At the r2SCAN+rVV10 level, YH2Br in P-3m1 shows an average partial charge on yttrium by Bader partitioning of 1.98 e, an average partial charge on hydrogen by Bader partitioning of -0.65 e and an average partial charge on bromine by Bader partitioning of -0.67 e.